Simulation summary

Mn₃Fe₂IrSi₆ (C2/m, #12)
functional: r2SCAN-L
cell volume V: 264.4 Å³
number of atoms in the cell: 24